DFT results

Within DFT-r2SCAN, the (212) surface of BaLa3Y2ScHfO12 (P-1) is found to have a surface formation energy of 1.14 J m⁻².